Simulation summary

SCAN run on NiZnO2 (Cm) (remark: not the ground state) finished: magnetic moment = 0.00 μB per formula unit
r2SCAN+rVV10 run on Nb4NiP (I422, no. 97) finished: magnetic moment per formula unit = 0.00 μB
r²SCAN run on Mo3S4 (P-1, no. 2) finished: total magnetic moment = 0.75 μB/formula unit
r2SCAN+rVV10 run on CsSbClF3 (I-42m, no. 121) finished: magnetic moment per formula unit = 0.00 μB
r2SCAN+rVV10 run on IrMoO5 (P2_1/c, no. 14) finished: total spin moment = 0.00 μB per formula unit
r2SCAN+rVV10 run on Ba2O (R-3m, no. 166) (remark: the magnetic order is undecided) finished: magnetic moment = 0.2 μB per formula unit
r²SCAN run on Ag2CrO4 (Fd-3m) finished: net magnetic moment = 0.00 μB per formula unit
LDA run on PdMn7 (Fm-3m, no. 225) (remark: doubtful: the cells may be in different spin or electronic states, so their differences needn't come from the stated change) finished: magnetic moment per formula unit = 0.00 μB